Simulation summary

When the (100) surface of CsFeO2 in Ima2 is calculated with r2SCAN+U, the surface energy per unit area is 0.86 J/m².